{"formula": "orthorhombic Zr₂TaNbGe₂", "sg": "Immm", "xc": "r²SCAN", "maximum first-shell bond length around zirconium [Å]": 2.818}
{"formula": "orthorhombic KZrF₅", "sg": "Immm", "xc": "r²SCAN", "maximum first-shell bond length around zirconium [Å]": 2.094}